Computed values

HSE06 with spin–orbit coupling run on ZnInGeAs₃ (Cm), p-type transport finished: Seebeck coefficient at 300 K (doping 1e+18 per cm³) = 346 μV/K, Seebeck coefficient at 300 K (doping 1e+19 per cm³) = 177 μV/K, Seebeck coefficient at 300 K (doping 1e+20 per cm³) = 74 μV/K, Seebeck coefficient at 300 K (doping 1e+21 per cm³) = 31 μV/K
r2SCAN+rVV10 with HSE06 band edges run on C₁₆H₁₂N₂O₈ (P1̄), sulfur substituting for oxygen, on the 2i (0.25, 0.5, 0.7) site finished: zero phonon line (electron capture at charge +1) = 2.97 eV, relaxation energy (electron capture at charge +1) = 0.25 eV, mean phonon energy (electron capture at charge +1) = 79 meV, classical barrier to nonradiative capture (electron capture at charge +1) = 7.46 eV, emission peak if radiative (electron capture at charge +1) = 2.72 eV, emission width at 300 K (electron capture at charge +1) = 0.34 eV
optPBE-vdW run on PtRuCuAl (P4₂/mmc), cell parameters taken from PtAgCuAl finished: theoretical band gap = 0.00 eV
r2SCAN+rVV10 run on CH₅PO₃N₂ (P1̄) finished: field gradient Vzz (C) = 4.06 ×10²¹ V/m², field gradient's asymmetry (C) = 0.62, field gradient Vzz (P) = -4.52 ×10²¹ V/m², field gradient's asymmetry (P) = 0.75